Calculated properties

When silver hafnium telluride (Ag3HfTe4) (#215) (temperature: 300) is calculated with Boltzmann equation in PET-MAD, on a structure that the potential relaxed and DFT didn't, the mean relative phonon linewidth at room temperature (BTE, machine-learning potential) is 10.58 %.
We ran Boltzmann equation in PET-MAD, on a structure that the potential relaxed and DFT didn't on Sc3Tl3Te2Se4 (#12) (temperature: 300) and found that its mean relative phonon linewidth at room temperature (BTE, machine-learning potential) is 8.00 %.
We ran Boltzmann equation in PET-MAD, on a structure that the potential relaxed and DFT didn't on SnHgCs2Se2S2 (#15) (temperature: 300) and found that its mean relative phonon linewidth at room temperature (BTE, machine-learning potential) is 11.94 %.
When TlCu3O2 (P-3m1) (temperature: 300) is calculated with Boltzmann equation in PET-MAD, on a structure that the potential relaxed and DFT didn't, the mean relative phonon linewidth at room temperature (BTE, machine-learning potential) is 13.49 %.